First-principles data

Ag4Al3 [Immm] by r2SCAN meta-GGA => unit-cell volume 228.7 Å³, number of formula units Z 2
CsSi3BP4 [P1] by vdW-DF-cx => cell volume V 414.0 Å³, number of atoms in the cell 18, volume per atom 23.00 Å³
V₃TaBi₄O₁₆ [C2] by r2SCAN+U => unit cell volume 623.0 Å³, number of formula units Z 2
Al₃ScSiC₄ [P3m1] by r2SCAN meta-GGA => cell volume 101.8 Å³, number of atoms in the cell 9, volume per atom 11.31 Å³
ZrMo4VN6 [R3] by vdW-DF2 => volume of the unit cell (hexagonal axes) 392.7 Å³, number of formula units Z 3
Ta₃HfCu₂AgO₁₁ [C2/c] by r2SCAN+U => unit cell volume 874.1 Å³, number of formula units Z 4, volume per atom 12.14 Å³
SnPt₆Sr₂ [C2/m] by HSE06 hybrid DFT => cell volume 358.5 Å³, number of formula units Z 2
Ca₃Pd₃B₄O₁₂ [I-43d] by r2SCAN+rVV10 => unit cell volume (88 atoms) 1119 Å³
W₅Ta₂Ti [I4/mmm] by DFT (PBEsol) => unit cell volume (Z = 2) 256.2 Å³
Cu₃PtCa₂ [R-3m] by r2SCAN meta-GGA => volume of the unit cell (hexagonal axes) 309.7 Å³, number of formula units Z 3
Hf₂Te₃Se₃ [Pm] by r2SCAN+D3(BJ) => conventional cell volume 210.1 Å³, number of formula units Z 1, volume per atom 26.26 Å³
hexagonal GaPtMn by MS2 => unit cell volume (6 atoms) 87.96 Å³, volume per atom 14.66 Å³